Calculated properties

r2SCAN+U predicts that orthorhombic CrGe$_{2}$O$_{6}$ (Fdd2) (remark: the magnetic order is undecided) has a net magnetic moment per formula unit of 2.00 μB.
DFT-r2SCAN predicts that monoclinic NaMn$_{4}$CoBi$_{4}$ (C2/m) has a net magnetic moment per formula unit of 16.88 μB.
DFT-HSE06 predicts that monoclinic MnNiCl$_{2}$I$_{2}$ (Cm) (remark: another spin order may be lower) has a net magnetic moment per formula unit of 7.00 μB.
DFT-r2SCAN predicts that spinel MgIn$_{2}$O$_{4}$ (Fd$\bar{3}$m) has a net magnetic moment per formula unit of 0.00 μB.
r2SCAN+rVV10 gives orthorhombic Sc$_{2}$Te (Pnma) a net magnetic moment per formula unit of 0.00 μB.
DFT-HSE06 predicts that trigonal RbCuAlF$_{6}$ (P312) (remark: another spin order may be lower) has a net magnetic moment per formula unit of 1.00 μB.
WC predicts that Ti2Pd2Sn (R-3m) has a net magnetic moment per formula unit of 1.65 μB.
DFT-r2SCAN gives tetragonal MgCdZn$_{2}$O$_{4}$ (I$\bar{4}$2m) a net magnetic moment per formula unit of 0.00 μB.
DFT-r2SCAN gives trigonal Ba$_{9}$In$_{3}$O$_{2}$ (P$\bar{3}$m1) a net magnetic moment per formula unit of 2.25 μB.
r2SCAN+rVV10 predicts that orthorhombic LiAgCdAl$_{2}$S$_{5}$ (C222) has a net magnetic moment per formula unit of 0.00 μB.
r2SCAN+rVV10 predicts that Ba4Nd4Zn3PtO15 (P63mc) (remark: 4f moments left out) has a net magnetic moment per formula unit of 0.00 μB.
DFT-r2SCAN gives tetragonal Sr$_{4}$Nb$_{4}$O$_{11}$ (P4/mmm) a net magnetic moment per formula unit of 0.00 μB.